{"compound": "wurtzite GaN", "space_group": "P63mc", "system": "Cu on Ga's site", "method": "r2SCAN with HSE06 band edges", "300 K emission peak width (FWHM) for capture of a CBM electron by the 0 charge state [eV]": 0.40}
{"compound": "alpha-quartz GeO2", "space_group": "P3121, #152", "system": "Al incorporated on the Ge sublattice (Al_Ge)", "method": "r2SCAN with HSE06 band edges", "300 K emission peak width (FWHM) for capture of a CBM electron by the 0 charge state [eV]": 0.70}